First-principles data

compound & space group & functional & result \\
\hline
TaMo2 & Fd-3m, cubic & r2SCAN & volume of the unit cell (24 atoms) 406.5 Å³ \\
ZrTiZn2 & Fm-3m, cubic & r2SCAN & volume of the unit cell 269.1 Å³; number of formula units Z 4; volume per atom 16.82 Å³ \\